DFT results

[r²SCAN + spin-orbit coupling] Y2S3 (Pnma) (remark: The undoped crystal's own electrons and holes change the coefficient by 10 μV/K or more up to 10¹⁸ per cm³ at 900 K, and the second set's often at heavier doping and lower temperature too. Those values hang on the gap, and on giving electrons and holes the same relaxation time. r2SCAN usually makes a gap too narrow. HSE06 gives these bands a gap of 1.44 eV): undoped Seebeck coefficient (a, 600 K) = -213 μV/K, undoped Seebeck coefficient (a, 900 K) = -218 μV/K, undoped Seebeck coefficient (b, 600 K) = -618 μV/K, undoped Seebeck coefficient (b, 900 K) = -429 μV/K, undoped Seebeck coefficient (c, 600 K) = -136 μV/K, undoped Seebeck coefficient (c, 900 K) = -215 μV/K